First-principles data

| formula | space group | case | theory | remark | result |
|---|---|---|---|---|---|
| cubic zinc monosulfide | - | nearest-neighbor Ag_Zn–V_S pair | r2SCAN | - | transition level above valence band (+1/-1) 1.02 eV |
| LaYMg2Ni8 | R3m | - | r2SCAN | - | shear modulus 55.1 GPa; Young's modulus 144 GPa; Poisson ratio 0.31; density 7.19 g/cm³; hydrostatic bulk modulus 125 GPa; universal anisotropy index 0.16 |
| RuSb4 | C2/c | - | r2SCAN+rVV10 | - | electrons per atom (filled shells, Ru 4d) 7.6; band centre from the Fermi level (filled shells, Ru 4d) -2.23 eV; electrons per atom (filled shells, Sb 5s) 1.7; band centre from the Fermi level (filled shells, Sb 5s) -9.58 eV; electrons per atom (filled shells, Sb 5p) 3.2; band centre from the Fermi level (filled shells, Sb 5p) -3.32 eV |
| Sc4TaRh5 | P4/mmm | - | r2SCAN | - | absorption of a small sphere in water (400 to 700 nm) 20 μm²/μm³; absorption of a small sphere in water (700 to 1350 nm) 6.2 μm²/μm³ |
| K2Sc2PaSe6 | C2/m | - | r2SCAN+rVV10 | - | sizes of spin moments (with spin-orbit coupling, Pa) 0.85 μB; net spin moment (with spin-orbit coupling) 0.93 μB per formula unit |
| In2AlAsSb2 | P3m1 | -1% isotropic strain within the (0001) plane | PET-OMat-S (machine-learned potential) | without LO-TO splitting | highest zone-center phonon frequency 331 cm-1 |
| Sc0.208Lu1.792O3 | Ia-3 | random alloy | r2SCAN | - | mean nearest neighbour distances (Sc–O) 2.16 Å; mean nearest neighbour distances (Lu–O) 2.23 Å |
| (NH4)3NaSn4F12 | P1 | - | r2SCAN | - | shear modulus 7 GPa; Young's modulus 17 GPa |